Computed values

According to r2SCAN+rVV10, trigonal NiTiC₁₂F₆ (P-3) has a conventional cell volume of 401.6 Å³ and a number of atoms in the cell of 40. According to SevenNet-l3i5 (machine-learned potential), orthorhombic SrLaCo (Cmcm) (remark: doubtful: it relaxed to a cell whose proportions differ from the given one's by over 8%) has a cell volume V (Z = 4) of 384.4 Å³. According to TM, tetragonal BaAl₂Sn₂ (I4/mmm) has a unit-cell volume of 265.3 Å³ and a number of formula units Z of 2. According to DFT (PBEsol), monoclinic Pb₅Se₆ (C2/m) has a unit cell volume (22 atoms) of 639.0 Å³ and a volume per atom of 29.05 Å³. At the DFT (r2SCAN) level, Li4Y3LuPt4Ge4 (P-43m) (remark: doubtful: the cell isn't fully relaxed) shows a conventional cell volume of 272.0 Å³ and a number of formula units Z of 1. At the r2SCANh level, cubic In₂₄GaAl₇P₃₂ (P-43m) shows a cell volume (64 atoms) of 1544 Å³. According to DFT (r2SCAN), triclinic Yb₈Tl₃ (P-1) has a unit cell volume of 670.3 Å³ and a number of atoms in the cell of 22. According to DFT (r2SCAN), monoclinic Be₃HgMgZnTe₆ (Cm) has a volume of the unit cell of 1316 Å³ and a number of formula units Z of 4. At the PET-MAD-S 1.6 (machine-learned potential) level, orthorhombic SrO₂ (Immm) shows a volume of the conventional unit cell (Z = 2) of 91.38 Å³. At the TM level, cubic K₃VSe₄ (I-43m) shows a unit cell volume of 479.3 Å³ and a number of atoms in the cell of 16. At the DFT (r2SCAN) level, orthorhombic Ti₂SeS₂ (Immm) shows a cell volume (Z = 2) of 185.2 Å³. According to PET-OMAD-S (machine-learned potential), Sr4Mg3Ag (P4/mmm) has a unit cell volume of 265.4 Å³ and a number of atoms in the cell of 8.